Simulation summary

r2SCAN predicts that Pt7ZnGe2Bi2 (I4/mmm) has a cell volume per atom of 19.5 Å³ per atom.
r2SCAN gives the (101) surface of Ho2Nb3Si4 (Pnma) a workfunction of 3.56 eV.
r2SCAN+rVV10 predicts that NaBa2O (#67) has a worst-axis ρ0λ of 49.3 ×10⁻¹⁶ Ω m².
r2SCAN gives Mg3ZrRh4 (#166) a nearest-neighbour bond length d(Mg–Rh) of 2.66 angstrom and a nearest-neighbour bond length d(Zr–Rh) of 2.68 angstrom.
r2SCAN+rVV10 predicts that Mg2Sb3(BF4)4F9 (#1) has a G-modulus of 12 GPa and a Young's modulus of 31 GPa.
r2SCAN predicts that BaCu2Te2 (#62) has a fixed-lattice dE_VBM/dT at 300 K of -0.10 meV/K, a shift of the valence band top due to zero-point vibrations in a fixed cell of 6 meV and a valence band edge shift at 300 K (fixed lattice) of -22 meV.
r2SCAN predicts that MgCN2 (R-3m) (-0.5% biaxial strain in the (11-20) plane) has a cell volume per atom of 10.7 Å³ per atom.
r2SCAN+rVV10 predicts that Rb2U2ZrS6 (C2/m) has a magnetic moment on the uranium atom of 2.39 μ_B and a magnetic moment on the zirconium atom of 0.25 μ_B.
r2SCAN predicts that Cr4RuPt (#216) has a cell volume per atom of 12.3 Å³ per atom.
PBEsol, Reuss's bound at 300 K, on the crystal relaxed again in that predicts that RhSb3 (#204) has a bulk modulus B of 97 GPa. As measured, RhSb3 (Im-3) has a bulk modulus of 95 GPa (skutterudite, powder, 298 K, Birch fit below 10 GPa, B0' fixed at 6, high-pressure XRD).
HSE06 gives Zr_i migration in Al2O3 (#12) (θ-phase, q = +2) a migration barrier along [0 0 1] of 1.83 eV.
r2SCAN with HSE06 band edges predicts that Nb3Zr on amorphous HfO2 (remark: a learned potential made the glass; doubtful) has a p-type Schottky barrier height of 4.247 eV.
r2SCAN+rVV10 predicts that Cs2Y2PaSe6 (#12) (at 600 K) has a frequency below which phonons contribute 50% of κL of 33 cm-1 and a frequency below which phonons contribute 90% of κL of 117 cm-1.
r2SCAN+U gives Ca2MnGaO5 (#62) (remark: without LO-TO splitting) a highest-frequency Γ mode without LO–TO splitting of 705 cm-1.
r2SCAN predicts that Nb4NiP (P4/mcc) has a magnitude of CQ(Ni) of 10.1 MHz, a highest pure quadrupole resonance frequency of nickel of 5.03 MHz, a Vzz at the P nucleus of 7.89 ×10²¹ V/m² and a P-site field-gradient asymmetry parameter of 0.00.
r2SCAN shifted to the HSE06 gap gives BaAg2SiO4 (#23) a computed excess of the optical onset over the energy gap of 1.48 eV, an E_onset (direct absorption, α = 10/μm) of 4.86 eV, an absorption coefficient at 589 nm from direct transitions of 0.00 per μm and an ideal solar cell efficiency η (thickness L = 0.5 μm, direct absorption) of 0.9 %.
r2SCAN predicts that Ta4Ge (#82) has a cell volume per atom of 17.6 Å³ per atom.
r2SCAN+rVV10 gives a (110)-oriented surface of Ag2HgSnS4 (#121) (terminated by half a plane of Ag, with S beneath, from the bulk band edges) a surface ionization potential of 6.32 eV.
PBEsol on HSE06 bands predicts that conduction electrons in Ga4As3P (#215) has a carrier drift mobility (300 K) of 7000 cm² V⁻¹ s⁻¹, a weighted mobility (T = 300 K) of 180 cm² V⁻¹ s⁻¹, a carrier diffusion coefficient at 300 K of 180 cm²/s, a transport lifetime τtr at 300 K of 340 fs, a percent of resistivity from LA and TA phonons (rounded to the nearest 5%) of 10 and a conductivity effective mass at 300 K of 0.086 m₀.
HSE06 gives TiRhAl2 (#123) a computed bandgap energy of 0.00 eV.
r2SCAN+U gives a (001)-oriented surface of SrVO3 (#11) (O-terminated, with Sr beneath) a Δz of surface O (positive away from the slab center) of -0.10 angstrom.
HSE06+D3 predicts that TiAs2S6 (#146) (-0.75% biaxial strain in the (0001) plane) (remark: without LO-TO splitting) has a highest-frequency Γ mode without LO–TO splitting of 432 cm-1.
SevenNet-0 (machine-learned potential) gives Hf3SnO2 (#12) an enthalpy of formation of -1.63 eV/atom.
HSE06 gives Ba7Fe7F34 (#12) a max abs(m) in Fe atomic spheres of 4.10 μ_B and a max abs(m) in F atomic spheres of 0.10 μ_B.